Crystal, Space group, Method, Result
AcZrSbO6, "P-31c, no. 163", r2SCAN, Sb-site Vzz 0.96 ×10²¹ V/m²; ηQ(Sb) 0.00; magnitude of the Sb quadrupole coupling constant 12.6 MHz; position of the highest-frequency peak in the antimony NQR spectrum 3.78 MHz; O-site Vzz 6.90 ×10²¹ V/m²; ηQ(O) 0.21
NbVO4, "C2, no. 5", r2SCAN+U, Nb-site Vzz -4.92 ×10²¹ V/m²; ηQ(Nb) 0.18; magnitude of the Nb quadrupole coupling constant 38.1 MHz; position of the highest-frequency peak in the niobium NQR spectrum 6.33 MHz; V-site Vzz -5.89 ×10²¹ V/m²; ηQ(V) 0.61
TlAgLaCl5, "C2/c, no. 15", r2SCAN+rVV10, Tl-site Vzz 9.82 ×10²¹ V/m²; ηQ(Tl) 0.59; Ag-site Vzz -5.37 ×10²¹ V/m²; ηQ(Ag) 0.27; La-site Vzz -6.54 ×10²¹ V/m²; ηQ(La) 0.72
C12H19NOZn, "P-1, no. 2", r2SCAN+rVV10, N-site Vzz -6.52 ×10²¹ V/m²; ηQ(N) 0.01; magnitude of the N quadrupole coupling constant 3.22 MHz; position of the highest-frequency peak in the nitrogen NQR spectrum 2.43 MHz; Zn-site Vzz -12.6 ×10²¹ V/m²; ηQ(Zn) 0.24